Computed values

r²SCAN run on NbIr (001) surface (space group Pmma, no. 51) finished: γ_surf = 2.5 J/m^2
r2SCAN+rVV10 run on Cu2MgSnTe4 (001) surface (space group P-42m, no. 111), terminated by half a layer of Cu over 2 Te finished: γ_surf = 0.4 J/m^2
PBEsol run on MoAl4 (100) surface (space group I4/m, no. 87), 16.4-Å-thick slab finished: γ_surf = 2.0 J/m^2
r²SCAN run on In6Sn (space group R-3), (41-50) surface (remark: perhaps lowered by a distortion) finished: γ_surf = 0.4 J/m^2
PBEsol run on Hf3Sn (30-31) surface (space group P6_3/mmc, no. 194) finished: γ_surf = 1.7 J/m^2
EAM (force field) run on TaMo7 (10-10) surface (space group R-3m, no. 166), 6.4-Å-thick slab finished: γ_surf = 2.6 J/m^2
HSE12s run on FeIr2 (100) surface (space group C2/m, no. 12), 14.0-Å-thick slab (remark: not the ground state; doubtful: it includes the strain energy of another functional's geometry) finished: γ_surf = 2.7 J/m^2
r²SCAN run on Ca2Te7O16 (001) surface (space group C2, no. 5) finished: γ_surf = 0.1 J/m^2
r²SCAN run on W2N3 (111) surface (space group Cm, no. 8) finished: γ_surf = 2.3 J/m^2
PBEsol run on kotulskite (PdTe) (space group P63/mmc), (10-10) surface, 10.8 Å film finished: γ_surf = 0.6 J/m^2
HSE06 run on Pb2SnSTe2 (11-20) surface (space group P3m1, no. 156), 11.0-Å-thick slab finished: γ_surf = 0.3 J/m^2
r²SCAN run on WO3 (space group P4/nmm), (001) surface, ending in half a plane of O over W finished: γ_surf = 0.4 J/m^2